DFT results

Crystal, Symmetry, Method, Result
Mg2HfZr7Zn2, I4mm, PBEsol, volume of the conventional unit cell 503.7 Å³; number of formula units Z 2; volume per atom 20.99 Å³
Cd3AuCa4, P4/mmm, r2SCAN, volume of the conventional unit cell 212.8 Å³; number of atoms in the cell 8
As4O2SeS3, Cm, HSE06+D3, volume of the conventional unit cell (20 atoms) 394.6 Å³
Na4BiH, Cmc21, r2SCAN, volume of the conventional unit cell (Z = 4) 573.6 Å³; volume per atom 23.90 Å³
Ni2Ba2KF9, R3m, r2SCAN+U, volume of the conventional unit cell (hexagonal axes) 595.1 Å³; number of atoms in the cell 42
Rh3BSn, I4/mcm, PBEsol, volume of the conventional unit cell (Z = 4) 274.4 Å³
ScInS3, Cmc21, rev-vdW-DF2, volume of the conventional unit cell 466.2 Å³; number of formula units Z 4; volume per atom 23.31 Å³
cadmium(II) sulfide (CdS), P63/mmc, PBEsol, volume of the conventional unit cell (Z = 2) 79.73 Å³; volume per atom 19.93 Å³